We ran r2SCAN on the (10-14) surface of La2TeF4 (R-3m) (ending in F over F and La, from the bulk band edges) and found that its surface IP is 4.9 eV.

When a (101) slab of BST50 (BaSrTi2O6) (P4/mmm) (top layer half a plane of BaO, then TiO2, from the bulk band edges) is calculated with r2SCAN, the surface IP is 5.7 eV.